{"formula": "L12 TiCo3", "sg": "Pm-3m", "xc": "PET-OMat-S (machine-learned potential)", "unit cell volume [Å³]": 45.64, "number of atoms in the cell": 4}
{"formula": "Ni2HfSb", "sg": "P63/mmc", "xc": "DFT (r2SCAN)", "unit-cell volume [Å³]": 124.5, "number of atoms in the cell": 8, "volume per atom [Å³]": 15.56}
{"formula": "trigonal Bi4CdSe7", "sg": "P-3m1", "xc": "vdW-DF3-opt2", "unit cell volume [Å³]": 332.9, "number of formula units Z": 1, "volume per atom [Å³]": 27.74}
{"formula": "rhombohedral CoRu3", "sg": "R-3m", "xc": "AM05", "remark": "doubtful", "unit cell volume (hexagonal axes, 12 atoms) [Å³]": 150.0}
{"formula": "cubic Hf3TiRh4Bi4", "sg": "P-43m", "xc": "PET-OMat-S (machine-learned potential)", "unit cell volume (12 atoms) [Å³]": 261.3}
{"formula": "orthorhombic BaPdSc2Se4", "sg": "Cmcm", "xc": "DFT (r2SCAN)", "unit cell volume (Z = 4) [Å³]": 766.4, "volume per atom [Å³]": 23.95}
{"formula": "monoclinic MgCd2HgTe4", "sg": "P2/m", "xc": "DFT (r2SCAN)", "unit-cell volume [Å³]": 225.5, "number of formula units Z": 1}
{"formula": "tetragonal Mg3ZnSe4", "sg": "I-42m", "xc": "MS-B86bl", "cell volume [Å³]": 416.9, "number of atoms in the cell": 16, "volume per atom [Å³]": 26.05}
{"formula": "cubic Y2PtPd", "sg": "Fm-3m", "xc": "DFT (r2SCAN)", "unit cell volume (16 atoms) [Å³]": 339.2, "volume per atom [Å³]": 21.20}
{"formula": "orthorhombic InGaAlSb3", "sg": "Imm2", "xc": "DFT-PBE", "cell volume (12 atoms) [Å³]": 388.5, "volume per atom [Å³]": 32.38}
{"formula": "2-MnP4", "sg": "P-1", "xc": "r²SCAN+D4", "volume of the unit cell (Z = 2) [Å³]": 143.4, "volume per atom [Å³]": 14.34}
{"formula": "cubic HfAuIn", "sg": "F-43m", "xc": "MS0", "unit cell volume [Å³]": 259.5, "number of formula units Z": 4}